Computed values

* CsTlGe2F6 in C2/c: r2SCAN conventional cell volume (40 atoms) 846.8 Å³
* NbMnSi (niobium manganese silicide) in P-62m: PET-OMat-S (machine-learned potential) unit-cell volume 126.3 Å³, number of formula units Z 3, volume per atom 14.03 Å³
* NdScSb (neodymium scandium antimonide) in I4/mmm: PET-OMat-S (machine-learned potential) volume of the conventional unit cell (12 atoms) 331.1 Å³
* Pr3Tm intermetallic in Pm-3m: r2SCAN volume of the conventional unit cell 138.8 Å³, number of atoms in the cell 4
* Ti2RuZn intermetallic in P4/mmm: MS1 volume of the unit cell (Z = 1) 59.29 Å³, volume per atom 14.82 Å³
* Rb6ICl5 in P-62m: HSE06 unit-cell volume 471.7 Å³, number of atoms in the cell 12
* NaInTe2 (sodium indium telluride) in P-4m2: PET-MAD-S 1.6 (machine-learned potential) unit-cell volume (Z = 1) 151.6 Å³, volume per atom 37.90 Å³
* MnCoGa intermetallic in I4mm: PBEsol unit cell volume (6 atoms) 72.50 Å³